Computed values

trigonal CdSb2O6 in P-31m, no. 162; r²SCAN+rVV10; cell volume V: 114.2 Å³; number of formula units Z: 1
tetragonal V6Zn2C in I4/mmm, no. 139; PBEsol; volume of the conventional unit cell: 223.1 Å³; number of atoms in the cell: 18; volume per atom: 12.39 Å³